Computed values

Formula; Symmetry; Functional; Reflectance (450 nm) [%]; Reflectance (550 nm) [%]; Reflectance (633 nm) [%]; Reflectance (650 nm) [%]
Hf2MoZn; #123; DFT (r2SCAN); 45; 45; 45; 45
TiTa5C3; #12; DFT (r2SCAN); 48; 48; 49; 49
RhPt2Ge4; #12; DFT (r2SCAN); 47; 54; 56; 56
Mg4AuGe; #123; DFT (r2SCAN); 45; 38; 46; 50
Sr2AgZn; #225; DFT (r2SCAN); 48; 35; 51; 56
Y3Au7Ge4; #12; DFT (r2SCAN); 52; 57; 56; 57
BaNi2In; #194; DFT (r2SCAN); 55; 49; 47; 48
ordered LaIr2Sn1.5Ge0.5; #115; DFT (r2SCAN); 45; 45; 52; 53
Fe3Al; #139; DFT (r2SCAN); 52; 53; 57; 57
YAuGa2; #63; DFT (r2SCAN); 56; 56; 55; 55
Ag3AuZn; #12; DFT (r2SCAN); 65; 86; 91; 91
MgIr2Si2; #129; DFT (r2SCAN); 56; 54; 57; 57
K3Hg2; Immm; DFT (r2SCAN); 42; 68; 79; 79
Zr5Ge3; #140; DFT (r2SCAN); 43; 47; 48; 49
MgVRuIr; F-43m; DFT (r2SCAN); 63; 66; 65; 65